## orthorhombic ordered W0.5Mo0.5Se2 in Cmm2, #35, Se_W center
r2SCAN+rVV10 with HSE06 band edges results
remark: further charges may be stable
number of singly occupied orbitals in the 0 charge state: 0.00
number of singly occupied orbitals in the -1 charge state: 1
number of singly occupied orbitals in the -2 charge state: 0.00

## BaSb2Se4 in P21/c, Sb on Ba's site, site 4e at 0.34 0.7 0.9
r2SCAN+rVV10 with HSE06 band edges results
remark: further charges may be stable
number of singly occupied orbitals in the +1 charge state: 0.00
number of singly occupied orbitals in the 0 charge state: 1

## orthorhombic Mg2SiSe4 in Pnma, #62, Al_Si center
r2SCAN with HSE06 band edges results
remark: further charges may be stable
number of singly occupied orbitals in the 0 charge state: 1
number of singly occupied orbitals in the -1 charge state: 0.00

## monoclinic Sr2Ge3O8 in C2/m, #12, As_Ge center, site 2a at 0 0 0
r2SCAN with HSE06 band edges results
number of singly occupied orbitals in the +1 charge state: 0.00
number of singly occupied orbitals in the 0 charge state: 1
number of singly occupied orbitals in the -1 charge state: 0.00

## wurtzite GaSb in P63mc, Ga vacancy
r2SCAN+rVV10 with HSE06 band edges results
number of singly occupied orbitals in the -1 charge state: 0.00
number of singly occupied orbitals in the -2 charge state: 1
number of singly occupied orbitals in the -3 charge state: 0.00

## monoclinic Rb2Ag4S3 in C2/m, #12, vanadium replacing silver, site 4i at 0.48 0 0.87
r2SCAN with HSE06 band edges results
remark: further charges may be stable
number of singly occupied orbitals in the +3 charge state: 1
number of singly occupied orbitals in the +2 charge state: 2

## orthorhombic GaVO4 in Cmcm, #63, Ga_i center
r2SCAN with HSE06 band edges results
number of singly occupied orbitals in the +3 charge state: 0.00
number of singly occupied orbitals in the +2 charge state: 1
number of singly occupied orbitals in the +1 charge state: 2
number of singly occupied orbitals in the 0 charge state: 1

## monoclinic Al4GeO8 in C2/m, #12, Mg_Al center, site 4i at 0.24 0 0.64
r2SCAN with HSE06 band edges results
remark: further charges may be stable
number of singly occupied orbitals in the 0 charge state: 1
number of singly occupied orbitals in the -1 charge state: 0.00

## tetragonal AgGaSiSe4 in I-4, #82, V_Ga center
r2SCAN+rVV10 with HSE06 band edges results
remark: further charges may be stable
number of singly occupied orbitals in the +2 charge state: 1
number of singly occupied orbitals in the +1 charge state: 0.00
number of singly occupied orbitals in the -1 charge state: 0.00
number of singly occupied orbitals in the -2 charge state: 1
number of singly occupied orbitals in the -3 charge state: 0.00

## Al2BiSb in I-42d, Fe on Al's site
r2SCAN+rVV10 with HSE06 band edges results
number of singly occupied orbitals in the 0 charge state: 5
number of singly occupied orbitals in the -1 charge state: 4

## cubic Ba2PtZrO6 in Fm-3m, #225, N_O center
r2SCAN with HSE06 band edges results
number of singly occupied orbitals in the +1 charge state: 2
number of singly occupied orbitals in the 0 charge state: 1
number of singly occupied orbitals in the -1 charge state: 0.00

## orthorhombic CaGa2S4 in Fddd, #70, S_Ga center, site 32h at 0.12 0.26 0.75
r2SCAN with HSE06 band edges results
number of singly occupied orbitals in the +2 charge state: 1
number of singly occupied orbitals in the +1 charge state: 0.00
number of singly occupied orbitals in the 0 charge state: 1
number of singly occupied orbitals in the -1 charge state: 0.00
number of singly occupied orbitals in the -2 charge state: 1
number of singly occupied orbitals in the -3 charge state: 0.00

## orthorhombic MgPdPt2O6 in Cmmm, #65, N_O center, site 8p at 0.21 0.37 0
r2SCAN with HSE06 band edges results
number of singly occupied orbitals in the +1 charge state: 0.00
number of singly occupied orbitals in the 0 charge state: 1
number of singly occupied orbitals in the -1 charge state: 0.00

## cubic RhPSe in P213, #198, V_P center
r2SCAN with HSE06 band edges results
remark: further charges may be stable
number of singly occupied orbitals in the +1 charge state: 0.00
number of singly occupied orbitals in the 0 charge state: 1
number of singly occupied orbitals in the -1 charge state: 0.00

## orthorhombic LaSi2P6 in Cmc21, #36, C_P center, site 4a at 0 0.16 0.72
r2SCAN with HSE06 band edges results
number of singly occupied orbitals in the 0 charge state: 1
number of singly occupied orbitals in the -1 charge state: 0.00

## BaGe2O5 in Cmce, O vacancy, site 8e at 0.25 0.25 0.25
r2SCAN with HSE06 band edges results
number of singly occupied orbitals in the +2 charge state: 0.00
number of singly occupied orbitals in the +1 charge state: 1
number of singly occupied orbitals in the 0 charge state: 0.00

## LaNbO4 in I41/a, interstitial Nb
r2SCAN with HSE06 band edges results
remark: further charges may be stable
number of singly occupied orbitals in the +5 charge state: 0.00
number of singly occupied orbitals in the +3 charge state: 0.00
number of singly occupied orbitals in the +2 charge state: 1
number of singly occupied orbitals in the +1 charge state: 0.00
number of singly occupied orbitals in the 0 charge state: 1

## BaZr(BO3)2 in R-3, La on Ba's site
r2SCAN with HSE06 band edges results
remark: further charges may be stable
number of singly occupied orbitals in the +1 charge state: 0.00
number of singly occupied orbitals in the 0 charge state: 1

## rhombohedral Ba6SrZr(BO3)6 in R-3, #148, Be_B center
r2SCAN with HSE06 band edges results
number of singly occupied orbitals in the +1 charge state: 0.00
number of singly occupied orbitals in the 0 charge state: 1
number of singly occupied orbitals in the -1 charge state: 0.00

## orthorhombic BaAl4O7 in Pnma, #62, N_O center, site 8d at 0.19 0.53 0.15
r2SCAN with HSE06 band edges results
number of singly occupied orbitals in the +3 charge state: 0.00
number of singly occupied orbitals in the +2 charge state: 1
number of singly occupied orbitals in the +1 charge state: 0.00
number of singly occupied orbitals in the 0 charge state: 1
number of singly occupied orbitals in the -1 charge state: 0.00

## orthorhombic RuC4O4 in Ibam, #72, V_O center, site 8j at 0.09 0.4 0
r2SCAN+rVV10 with HSE06 band edges results
number of singly occupied orbitals in the 0 charge state: 0.00
number of singly occupied orbitals in the -1 charge state: 1
number of singly occupied orbitals in the -2 charge state: 0.00

## CuAu-ordered CuAlS2, Si_Al center
r2SCAN with HSE06 band edges results
number of singly occupied orbitals in the +1 charge state: 0.00
number of singly occupied orbitals in the 0 charge state: 1
number of singly occupied orbitals in the -1 charge state: 0.00

## tetragonal Ag2GaAlTe4 in I-4, #82, V_Al center
r2SCAN+rVV10 with HSE06 band edges results
remark: further charges may be stable
number of singly occupied orbitals in the 0 charge state: 1
number of singly occupied orbitals in the -1 charge state: 2
number of singly occupied orbitals in the -2 charge state: 1
number of singly occupied orbitals in the -3 charge state: 0.00

## Y4Al2O9 in P21/c, Cl on O's site, site 4e at 0.19 0.0 0.61
r2SCAN with HSE06 band edges results
number of singly occupied orbitals in the +1 charge state: 0.00
number of singly occupied orbitals in the 0 charge state: 1
number of singly occupied orbitals in the -1 charge state: 0.00